TiTaC2 (P4/mmm) by PBEsol + SOC => λ 0.48, relative contribution of the three lowest phonon branches to λ 36 %, Tc 2.0 K, anisotropic superconducting transition temperature 2.3 K, Tc (McMillan) 2.4 K, Allen-Dynes superconducting critical temperature 2.5 K
La2PdCuGe4 (Amm2) by r²SCAN => λ 0.47, relative contribution of the three lowest phonon branches to λ 24 %, Tc 0.62 K, anisotropic superconducting transition temperature 0.65 K, Tc (McMillan) 0.71 K, Allen-Dynes superconducting critical temperature 0.72 K